DFT results

With r²SCAN, we obtain for Ra2AmOsO6 [Fm-3m] a reflectance at 450 nm of 13 %, a reflectance at 550 nm of 14 %, a reflectance at 633 nm of 12 % and a reflectance at 650 nm of 13 %.
With r²SCAN, we obtain for Nb5Ge3 [I4/mcm] a reflectance at 450 nm of 50 %, a reflectance at 550 nm of 52 %, a reflectance at 633 nm of 56 % and a reflectance at 650 nm of 56 %.
Calculations on YGaGe (yttrium gallium germanide) [Cc] with r²SCAN yield a reflectance at 450 nm of 47 %, a reflectance at 550 nm of 49 %, a reflectance at 633 nm of 53 % and a reflectance at 650 nm of 53 %.
Calculations on ordered Mg0.2Zn0.8 [Cmcm] with r²SCAN yield a reflectance at 450 nm of 84 %, a reflectance at 550 nm of 83 %, a reflectance at 633 nm of 82 % and a reflectance at 650 nm of 82 %.